1. ZrAl8C7 [R-3m], calculated at 600 K: DFT (r2SCAN) median free path ℓ of the phonons that carry heat 11 nm, median vg (heat carriers) 4.4 km s⁻¹, median relaxation time τ of the heat carriers 2.7 ps
2. Bi3O4Cl [C2/c], calculated at 300 K: DFT (r2SCAN) median free path ℓ of the phonons that carry heat 5.1 nm, median vg (heat carriers) 1.5 km s⁻¹, median relaxation time τ of the heat carriers 4.3 ps
3. NiRhTaO6 [P42nm], calculated at 600 K: r²SCAN+U median free path ℓ of the phonons that carry heat 29 nm, median vg (heat carriers) 3.3 km s⁻¹, median relaxation time τ of the heat carriers 7.0 ps
4. LaHO [P4/nmm], at 600 K: DFT (r2SCAN) median free path ℓ of the phonons that carry heat 51 nm, median vg (heat carriers) 2.9 km s⁻¹, median relaxation time τ of the heat carriers 13 ps